Compound	Space group	System	Functional	Result
(100)-oriented φ-AgIn<sub>2</sub> surface	-	top layer In, then Ag	r2SCAN meta-GGA	E<sub>vac</sub> − E<sub>F</sub> 4.12 eV
zircon-type LuVO4	I41/amd	-	r2SCAN meta-GGA	valence-band separation E<sub>v1</sub> − E<sub>v2</sub> 0.03 eV
La<sub>5</sub>B<sub>4</sub>N<sub>9</sub>	Pbcm, no. 57	-	HSE06 hybrid DFT	computed band-gap energy 2.20 eV
Y<sub>4</sub>Rh<sub>7</sub>Si<sub>6</sub>	Im-3m, no. 229	-	r2SCAN meta-GGA	reflectance at 450 nm 46 %; reflectance at 550 nm 51 %; reflectance at 633 nm 55 %; reflectance at 650 nm 55 %